First-principles data

r2SCAN+U+rVV10 shifted to the HSE06 gap predicts that VIBr (P2_1/m) has a refractive index at long wavelengths of 2.06, an electronic permittivity of 4.22, a refractive index at 589 nm of 2.12, a birefringence at long wavelengths of 0.071, a birefringence at 589 nm of 0.083 and a Abbe number of 24.
HSE06 + spin-orbit coupling gives HgAsP (R3m) a undoped Seebeck coefficient (600 K) of -214 μV/K and a undoped Seebeck coefficient (900 K) of -163 μV/K.
PBEsol gives MoAl (Cm) a formation energy of -0.13 eV per atom.
r2SCAN predicts that CuMg(SeO4)2 (P2_1/c) has a distance to the next valence band of its spin of 0.03 eV.
MACE-MPA-0 (machine-learned potential) gives LaSnSbO6 (P312) a lowest optical phonon at the zone centre (negative if imaginary) of 113.3 cm⁻¹.
HSE06 predicts that Mn5Sc2S8 (I-4m2) has a calculated least direct gap of 3.06 eV.
r2SCAN predicts that the (0001) surface of Y2C electride (R-3m) (remark: on (0001), next to Y) has an energy of H2's fragments side by side in r2SCAN of -2.14 eV.
r2SCAN predicts that La3Cu2Ag (P4/mmm) has a wavelength (dip in reflectance) of 560 nm and a reflectance (dip in reflectance) of 47 %.
r2SCAN gives Sr3Sn2N2 (I4/mmm) a states at the Fermi level of 0.32 per eV per atom.
r2SCAN predicts that Au3ScO6 (P-1) (at T = 300 K) has a median free path (heat carriers) of 39 nm, a median speed (heat carriers) of 2.7 km/s and a median lifetime (heat carriers) of 14 ps.
r2SCAN gives Mg2PdSn2 (C2/m) a mean Bader charge (Mg) of 1.55 e, a mean Bader charge (Pd) of -1.70 e and a mean Bader charge (Sn) of -0.70 e.
r2SCAN+rVV10 with HSE06 band edges predicts that a cubic TlBr(100)/tetragonal Cu2CdSiTe4(001) stack has a valence offset (film less substrate) of -0.35 eV.
r2SCAN+rVV10 with HSE06 band edges gives a tetragonal Bi2O2Se(101)/trigonal SnSe2(0001) stack a valence offset (film less substrate) of 0.732 eV.
r2SCAN gives Ti4FeCu (P4/mmm) a magnetic moment of 0.00 μB per atom.
r2SCAN predicts that Sc2TiO (Cmmm) has a volume of 16.1 Å³ per atom.
r2SCAN with HSE06 band edges predicts that interstitial Mo in cubic Sc2O3 (Ia-3) (remark: further charges may be stable) has a unpaired electrons (charge +6) of 0.00, a unpaired electrons (charge +5) of 1, a unpaired electrons (charge +4) of 2, a unpaired electrons (charge +3) of 3, a unpaired electrons (charge +1) of 1 and a unpaired electrons (charge 0) of 0.00.